Q: What does r2SCAN meta-GGA give for Rh6In2N in Fm-3m?
A: The computed band gap Eg is 0.00 eV.

Q: What does r2SCAN meta-GGA give for Er₅Si₃ on top of α-Ga₂O₃ (0001)?
A: The interfacial energy per unit area (γ_int) is -4.49 J/m2.

Task: estimate the r2SCAN meta-GGA result for half-Heusler TiNiSb.
Answer: imaginary part of the interband dielectric function at 3 eV 20 and imaginary part of the interband dielectric function at 5 eV 8.9

Task: estimate the r2SCAN meta-GGA result for FeB-type titanium monosilicide in Pnma, no. 62.
Answer: Debye temperature from elastic wave velocities 667.4 K